DFT-r2SCAN predicts that Ag2ZnSiTe4 [#82] has a unit cell volume of 475.0 Å³ and a number of atoms in the cell of 16.

PET-OMat-S (machine-learned potential) predicts that InAlN2 [#166] has a unit cell volume (hexagonal axes) of 128.4 Å³ and a number of formula units Z of 3.

DFT-HSE06 gives V3Mo3Ni2 [#155] a unit cell volume (hexagonal axes, Z = 3) of 322.5 Å³.

PET-OMAD-S (machine-learned potential) gives Cd5In2S8 [I-4m2] a cell volume (Z = 2) of 750.7 Å³ and a volume per atom of 25.02 Å³.

MACE-MPA-0 (machine-learned potential) gives MgScIrGe [#216] a cell volume V (Z = 4) of 261.5 Å³ and a volume per atom of 16.35 Å³.

r2SCAN+U gives Mg30ZnCrO32 [P4/mmm] a volume of the unit cell (Z = 1) of 598.4 Å³.

r2SCAN+rVV10 predicts that Y2TiSnO6 [#187] has a cell volume V (10 atoms) of 135.7 Å³.

SevenNet-l3i5+D3(BJ) (machine-learned potential) predicts that KNbS3 [#160] has a conventional cell volume (hexagonal axes) of 345.7 Å³, a number of atoms in the cell of 15 and a volume per atom of 23.05 Å³.

DFT-HSE06 gives SrIrIn [#62] a unit cell volume (Z = 4) of 285.0 Å³.

r2SCAN+U gives Mg4Ni2PtO8 [#12] a volume of the unit cell of 296.1 Å³, a number of formula units Z of 2 and a volume per atom of 9.870 Å³.

BLYP predicts that NiAs-type manganese arsenide has a unit cell volume (Z = 2) of 69.80 Å³.

DFT-PBEsol gives CuTa2Sb3 [#115] a cell volume V (6 atoms) of 115.5 Å³.

PBE+D3(BJ) gives Bi4S3Te3 [#160] a unit cell volume (hexagonal axes) of 875.6 Å³ and a number of formula units Z of 3.

DFT-r2SCAN predicts that CaRuSiSe5 [Pc] has a unit-cell volume (80 atoms) of 1966 Å³ and a volume per atom of 24.57 Å³.

DFT-r2SCAN gives Ba2ZrPbO6 [#225] a conventional cell volume of 610.4 Å³ and a number of atoms in the cell of 40.

vdW-DF-cx predicts that PoS2 [#164] has a cell volume V (3 atoms) of 76.62 Å³ and a volume per atom of 25.54 Å³.

DFT-PBEsol gives yttrium orthoaluminate (YAlO3) [#167] a conventional cell volume (hexagonal axes) of 302.1 Å³, a number of formula units Z of 6 and a volume per atom of 10.07 Å³.

PBE+D3(BJ) gives orthorhombic silver(II) fluoride a volume of the conventional unit cell (12 atoms) of 173.1 Å³.

DFT-PBEsol gives CsKNa2Mg4As4 [I4mm] a unit cell volume of 640.4 Å³ and a number of formula units Z of 2.

DFT-HSE06 gives thorium oxyselenide (ThOSe) [#129] a conventional cell volume (6 atoms) of 113.8 Å³.

r2SCAN+rVV10 gives AuGaTe3 [#2] a unit cell volume (10 atoms) of 300.0 Å³ and a volume per atom of 30.00 Å³.

rMS-RPBEl gives Mg2HfSbO6 [#146] a conventional cell volume (hexagonal axes, 30 atoms) of 356.7 Å³.

r2SCAN+rVV10 gives K2Al2As2O7 [#186] a cell volume of 420.4 Å³, a number of atoms in the cell of 26 and a volume per atom of 16.17 Å³.

DFT-r2SCAN predicts that delafossite PdCoO2 has a conventional cell volume (hexagonal axes) of 122.7 Å³ and a number of atoms in the cell of 12.